Within r²SCAN, Y6AuSe3S2 in C2/m is found to have a mean Bader charge on yttrium atoms of 1.76 e, a mean Bader charge on gold atoms of -2.47 e, a mean Bader charge on selenium atoms of -1.57 e and a mean Bader charge on sulfur atoms of -1.67 e. Within r²SCAN, Co5Ni2Rh2 in P-1, No. 2 is found to have a mean Bader charge on cobalt atoms of 0.20 e, a mean Bader charge on nickel atoms of -0.09 e and a mean Bader charge on rhodium atoms of -0.42 e. Within r²SCAN+U, lithium manganese hydroxyphosphate in P-1, No. 2 is found to have a mean Bader charge on lithium atoms of 0.91 e, a mean Bader charge on manganese atoms of 1.93 e, a mean Bader charge on hydrogen atoms of 0.63 e, a mean Bader charge on phosphorus atoms of 3.88 e and a mean Bader charge on oxygen atoms of -1.47 e. Within r²SCAN, HfAu3Al in Pm-3m, No. 221 is found to have a mean Bader charge on hafnium atoms of 1.88 e, a mean Bader charge on gold atoms of -1.22 e and a mean Bader charge on aluminum atoms of 1.79 e. Within r²SCAN+rVV10, Ba6BiTe2I3 in C2/m, No. 12 is found to have a mean Bader charge on barium atoms of 1.29 e, a mean Bader charge on bismuth atoms of -1.87 e, a mean Bader charge on tellurium atoms of -1.52 e and a mean Bader charge on iodine atoms of -0.94 e. Nb2VAlB8 in P6/mmm was studied in r²SCAN, where its mean Bader charge on niobium atoms equals 1.37 e, its mean Bader charge on vanadium atoms equals 1.32 e, its mean Bader charge on aluminum atoms equals 2.35 e and its mean Bader charge on boron atoms equals -0.80 e. Within r²SCAN, LaHfNi2Si2 in P-3m1 is found to have a mean Bader charge on lanthanum atoms of 1.49 e, a mean Bader charge on hafnium atoms of 1.65 e, a mean Bader charge on nickel atoms of -0.77 e and a mean Bader charge on silicon atoms of -0.80 e. Within r²SCAN, CoRhZnSn in F-43m, No. 216 is found to have a mean Bader charge on cobalt atoms of -0.03 e, a mean Bader charge on rhodium atoms of -0.87 e, a mean Bader charge on zinc atoms of 0.39 e and a mean Bader charge on tin atoms of 0.51 e. Within r²SCAN+rVV10, CsK2AgO2 in I4/mmm is found to have a mean Bader charge on cesium atoms of 0.77 e, a mean Bader charge on potassium atoms of 0.79 e, a mean Bader charge on silver atoms of 0.17 e and a mean Bader charge on oxygen atoms of -1.26 e. Pb2Mn3(HPO4)2(PO4)2 in P21/c, No. 14 was studied in r²SCAN+U, where its mean Bader charge on lead atoms equals 1.54 e, its mean Bader charge on manganese atoms equals 1.61 e, its mean Bader charge on hydrogen atoms equals 0.67 e, its mean Bader charge on phosphorus atoms equals 3.87 e and its mean Bader charge on oxygen atoms equals -1.55 e. Within r²SCAN, Ti8MnAl2 in Immm, No. 71 is found to have a mean Bader charge on titanium atoms of 0.65 e, a mean Bader charge on manganese atoms of -2.20 e and a mean Bader charge on aluminum atoms of -1.51 e. C14H11NO in P21, No. 4 was studied in r²SCAN+rVV10, where its mean Bader charge on carbon atoms equals 0.08 e, its mean Bader charge on hydrogen atoms equals 0.11 e, its mean Bader charge on oxygen atoms equals -1.23 e and its mean Bader charge on nitrogen atoms equals -1.15 e.